DFT results

| formula | symmetry | functional | unit cell volume (Z = 2) [Å³] |
|---|---|---|---|
| WMn₂B₄ | Immm, No. 71 | PBEsol | 116.6 |